First-principles data

Crystal; Space group; System; Theory; Peak drift velocity v_p of electrons [10⁷ cm/s]; Field required for 90% of maximum electron velocity [kV/cm]; (v_peak − v_d(2E_peak))/v_peak for electrons [%]; Electron drift velocity v_d at E = 100 kV/cm [10⁷ cm/s]; Mean electron energy ⟨E⟩ (F = 100 kV/cm) [eV]; Mean electron velocity over the first 50 nm of travel (E = 100 kV/cm) [10⁷ cm/s]
Cu2LiAsS4; I-42m, No. 121; bands: hse06, direction: fastest, kelvin: 300, field: 100, length: 50; ensemble Monte Carlo (on r²SCAN's valleys corrected by HSE06); 0.47; 310; 6; 0.25; 0.049; 0.24